[r2SCAN meta-GGA] Sr7La (Fm-3m): net magnetization = 0.28 μB per atom
[r2SCAN+SOC] AgGaGeSe4 (I-4), free carriers (electrons): Seebeck coefficient α for a doping density of 1e+18/cm³ at 900 K = -578 uV/K, Seebeck coefficient α for a doping density of 1e+19/cm³ at 900 K = -386 uV/K, Seebeck coefficient α for a doping density of 1e+20/cm³ at 900 K = -229 uV/K, Seebeck coefficient α for a doping density of 1e+21/cm³ at 900 K = -121 uV/K
[r2SCAN meta-GGA] RbO2H2F (P-42_1m): dE_g/dP = 16.0 meV/GPa, calculated volume deformation potential of the band gap a_V = -0.38 eV, calculated a_V (lowest direct gap) = -0.52 eV, bulk modulus B = 24.0 GPa
[r2SCAN meta-GGA] Mn2IrPd (P4/mmm): compression modulus = 168 GPa
[HSE06 hybrid DFT] chalcopyrite CuGaS2, inner-shell 2p3/2 electrons of S atoms: BE relative to the VBM = 161.48 eV
[r2SCAN with HSE06 band edges] YIn3S6 (P2_1/m), interstitial indium (In_i) (remark: further charges may be stable): transition level ε(2+/3+) measured from the VBM = 1.45 eV, transition level ε(2+/3+) measured down from the CBM = 0.52 eV, transition level ε(1+/2+) measured from the VBM = 1.48 eV, transition level ε(1+/2+) measured down from the CBM = 0.50 eV, transition level ε(0/1+) measured from the VBM = 1.97 eV, transition level ε(0/1+) measured down from the CBM = 0.01 eV
[DFT-LDA] RbBiO2 (C2/c): calculated minimum direct band gap = 1.792 eV
[r2SCAN+U] SrMn2V2O8 (I4_1cd): shear modulus G = 38.6 GPa, Young's modulus E = 100 GPa, Poisson's ratio (μ) = 0.30, mass per unit volume = 4.23 g/cm3, bulk modulus B = 81.8 GPa, Ranganathan–Ostoja-Starzewski anisotropy index = 0.03
[r2SCAN meta-GGA] Fe2Ni2Pd3 (C2/m): electronic density of states at the Fermi level N(E_F) = 0.75 per eV per atom
[HSE06 hybrid DFT] BaInOsO6 (P312): calculated min. direct gap = 1.47 eV
[r2SCAN meta-GGA] Y2Ru12Si7 (P-6): ε_1 at 633 nm = 1.2, optical dielectric constant (imaginary part, 633 nm) = 25
[r2SCAN meta-GGA] TiVW (Imma): elastic constant C44 = 59.0 GPa, elastic constant C55 = 46.1 GPa, elastic constant C66 = 45.6 GPa
[r2SCAN meta-GGA] Hf2TiC3 (P-3m1): unscreened plasma energy of the conduction electrons = 3.73 eV, energy of the lowest plasmon mode = 21.98 eV, solar absorptance of an opaque sample = 51 %, visible light transmittance of a 10 nm film = 32 %, hyperbolic window width = 0.00 eV, absorptive part ε_2 of the interband dielectric function averaged from 800 to 2500 nm = 25
[DFT (PBEsol)] TiPt2Al5 (I4/mmm), +1.2% uniaxial strain along [100]: volume per atom = 15.1 Å³/atom
[r2SCAN+U] Ca2LaFe3O8 (Pmc2_1): dE_g/dP = -20.9 meV/GPa, calculated volume deformation potential of the band gap a_V = 3.11 eV, calculated a_V (lowest direct gap) = 2.37 eV, logarithmic volume derivative of the magnetic moment = 0.10, bulk modulus B = 149 GPa
[r2SCAN+U] K3Mn2Br2F5 (I4/mmm): net magnetization = 0.00 μB per atom